Simulation summary

At the r²SCAN with spin–orbit coupling level, Rb2Pb(OH)6 [R-3] shows a valence-band spin splitting of 0.00 meV, a linear spin-splitting coefficient for holes of 0.00 eV Å, a spin-splitting energy ΔE (CB) of 0.00 meV and a spin-splitting strength α in the conduction band of 0.00 eV Å.
At the r²SCAN with spin–orbit coupling level, BeIn2Br4 [P21/m] shows a valence-band spin splitting of 0.00 meV, a linear spin-splitting coefficient for holes of 0.00 eV Å, a spin-splitting energy ΔE (CB) of 0.00 meV and a spin-splitting strength α in the conduction band of 0.00 eV Å.
At the r²SCAN with spin–orbit coupling level, cubic IrPSe [No. 198] shows a valence-band spin splitting of 38 meV, a spin-splitting energy ΔE (CB) of 0.00 meV and a spin-splitting strength α in the conduction band of 0.06 eV Å.
At the r²SCAN with spin–orbit coupling level, monoclinic ordered Na0.5Li0.5ZnF3 [No. 15] shows a valence-band spin splitting of 0.00 meV, a linear spin-splitting coefficient for holes of 0.00 eV Å, a spin-splitting energy ΔE (CB) of 0.00 meV and a spin-splitting strength α in the conduction band of 0.00 eV Å.
At the r²SCAN with spin–orbit coupling level, orthorhombic LaAgSnTe3 [No. 63] shows a valence-band spin splitting of 0.00 meV, a linear spin-splitting coefficient for holes of 0.00 eV Å, a spin-splitting energy ΔE (CB) of 0.00 meV and a spin-splitting strength α in the conduction band of 0.00 eV Å.
At the r²SCAN with spin–orbit coupling level, orthorhombic SrNb6O16 [No. 38] shows a valence-band spin splitting of 2 meV and a spin-splitting energy ΔE (CB) of 0.00 meV.
According to r²SCAN with spin–orbit coupling, monoclinic SrCa2ZnF8 [No. 10] has a valence-band spin splitting of 0.00 meV, a linear spin-splitting coefficient for holes of 0.00 eV Å, a spin-splitting energy ΔE (CB) of 0.00 meV and a spin-splitting strength α in the conduction band of 0.00 eV Å.
At the r²SCAN with spin–orbit coupling level, Bi3O5 [P-1] shows a valence-band spin splitting of 0.00 meV, a linear spin-splitting coefficient for holes of 0.00 eV Å, a spin-splitting energy ΔE (CB) of 0.00 meV and a spin-splitting strength α in the conduction band of 0.00 eV Å.